Simulation summary

Fr3HI2 (P-3m1) by r2SCAN+rVV10 => ab-plane hole mass 7.5 m₀
LaMgZr2 (P4mm) by r2SCAN => La 5d partial density of states at the Fermi level per eV per La atom 1.20, La 4f partial density of states at the Fermi level per eV per La atom 0.20, Zr 4d partial density of states at the Fermi level per eV per Zr atom 1.07
CrF6In3 (R-3) by r2SCAN+U => in-plane (ab) electron effective mass 0.83 m₀, me* along c 0.74 m₀
B3ClO9Sr5 (C2221) by r2SCAN => band gap pressure coefficient 57.4 meV/GPa, theoretical ∂Eg/∂(ln V) -4.51 eV, theoretical dE_g^dir/d ln V -4.87 eV, inverse volume compressibility 78.6 GPa
Fm-3m ZrN(100) on I41md NbAs(001) by r2SCAN+rVV10 => shortest nearest-neighbour distance across the interface 2.29 angstrom
bromellite (beryllia), complex formed by a beryllium monovacancy and a beryllium monovacancy by HSE06 (remark: v_Be–v_Be(-4) may not be converged; v_Be–v_Be can rearrange into a lower defect) => Eb for (V(Be)-V(Be))′′′′ formed from V(Be)′′ + V(Be)′′ (positive if bound) -2.27 eV
Cd2Nb2O7 (Ima2) by r2SCAN => mean on-site force constant Φii of Cd 92 N/m, mean on-site force constant Φii of Nb 451 N/m, mean on-site force constant Φii of O 193 N/m
NaO3RbSe (P-3m1) by r2SCAN => modulus of rigidity (G) 19.4 GPa, elastic modulus (E) 49.2 GPa, Poisson ratio 0.27, density 3.90 g/cc, inverse volume compressibility 35.3 GPa, universal anisotropy index A^U 1.9
Sn3SeS2 (P-3m1), electrons by HSE06 + spin-orbit coupling => (PF/τ)_max (900 K, abs(S) ≥ 100 μV/K) 63 ×10¹⁰ W/(m K² s)
W4FeIr5 (P4/mmm) by r2SCAN => unscreened plasma frequency 5.19 eV, vF,rms 5.95 ×10⁵ m/s, electrical resistivity times electron MFP 12.0 ×10⁻¹⁶ Ω m², lowest plasma frequency ωp 3.56 eV, largest principal value of ωp 5.83 eV, resistivity–mean free path product along the best axis 9.84 ×10⁻¹⁶ Ω m²
FePdTi2 (P4/mmm) by r2SCAN => spectral reflectance R(λ) at 450 nm 47 %, spectral reflectance R(λ) at 550 nm 49 %, spectral reflectance R(λ) at 633 nm 52 %, spectral reflectance R(λ) at 650 nm 52 %
CaTa2O6 (calcium metatantalate) (C2/m), CB electrons by HSE06 + spin-orbit coupling => Seebeck coefficient at 600 K and a carrier concentration of 1e+18 cm⁻³ -692 uV/K, Seebeck coefficient at 600 K and a carrier concentration of 1e+19 cm⁻³ -494 uV/K, Seebeck coefficient at 600 K and a carrier concentration of 1e+20 cm⁻³ -302 uV/K, Seebeck coefficient at 600 K and a carrier concentration of 1e+21 cm⁻³ -150 uV/K
Hf31RuO64 (P1) by r2SCAN => E_form -3.69 eV atom⁻¹
CaMg(AsO4)F (C2/c), N on O's site, site 8f at 0.11 0.22 0.62 by r2SCAN with HSE06 band edges => number of singly occupied orbitals in the +3 charge state 0.00, number of singly occupied orbitals in the +2 charge state 1, number of singly occupied orbitals in the +1 charge state 0.00, number of singly occupied orbitals in the 0 charge state 1, number of singly occupied orbitals in the -1 charge state 0.00
AgMnO4Pd (Imma) by r2SCAN + spin-orbit coupling => magneto-crystalline anisotropy energy density K_MCA 1.37 MJ/m³, E_MAE 0.72 meV per magnetic atom
InO9Sr3Ti2 (P-3m1) by HSE06 => maximum absolute local magnetic moment on O (atomic-sphere integration) 0.19 μB
Au3KNa2PSb (R3m) by r2SCAN => frequency of the lowest Γ-point optical mode (negative values denote imaginary frequencies) 32.88 1/cm
Ag2CdSnSe2S2 (Fmm2), holes by r2SCAN + spin-orbit coupling (remark: The undoped crystal's own electrons and holes change the coefficient by 10 μV/K or more up to 10¹⁹ per cm³ at 600 K and up to 10²⁰ at 900 K, and the second set's often at heavier doping and lower temperature too. Those values, of which some even have their sign reversed, hang on the gap, and on giving electrons and holes the same relaxation time. r2SCAN usually makes a gap too narrow. HSE06 gives these bands a gap of 0.91 eV) => Seebeck coefficient at 300 K and a carrier concentration of 1e+18 cm⁻³ 489 uV/K, Seebeck coefficient at 300 K and a carrier concentration of 1e+19 cm⁻³ 297 uV/K, Seebeck coefficient at 300 K and a carrier concentration of 1e+20 cm⁻³ 139 uV/K, Seebeck coefficient at 300 K and a carrier concentration of 1e+21 cm⁻³ 77 uV/K
Co3Ni5 (I-4m2) by LDA => magnetic moment per atom 1.01 μB per atom
As2CaNiRh (P4/nmm) by r2SCAN (remark: metallic, and in good metals electrons carry most of the heat) => B/G ratio 2.72, P-wave velocity VP 5.09 km s⁻¹, S-wave velocity VS 2.53 km s⁻¹, vm 2.84 km s⁻¹, Debye temperature TD 330 K, lower limit of lattice thermal conductivity 0.86 W/mK
O6RhRuSr (P312), Ru-99 Mossbauer data by r2SCAN => Ru Mössbauer isomer shift with respect to ruthenium metal 0.20 mm/s, Mössbauer quadrupole coupling of ruthenium 0.07 mm/s, principal component of the electric field gradient at the ruthenium site 0.96 ×10²¹ V/m², EFG asymmetry parameter η at the Ru site 0.00
CaCoBN (P4/nmm) by r2SCAN => unscreened plasma frequency 2.46 eV, vF,rms 2.89 ×10⁵ m/s, electrical resistivity times electron MFP 25.1 ×10⁻¹⁶ Ω m², lowest plasma frequency ωp 0.36 eV, largest principal value of ωp 3.00 eV, resistivity–mean free path product along the best axis 16.9 ×10⁻¹⁶ Ω m²
diindium pentatelluride(I) (Cc), (010) facet, Te-terminated, with Te and Te beneath by r2SCAN+rVV10 => surface energy per unit area 0.31 J/m²
O6PuRhSr2 (P21/c) by r2SCAN+U => principal component of the electric field gradient at the strontium site -4.40 ×10²¹ V/m², EFG asymmetry parameter η at the Sr site 0.40, Sr NQCC (absolute value) 32.5 MHz, position of the highest-frequency peak in the strontium NQR spectrum 5.34 MHz, principal component of the electric field gradient at the rhodium site -1.11 ×10²¹ V/m², EFG asymmetry parameter η at the Rh site 0.01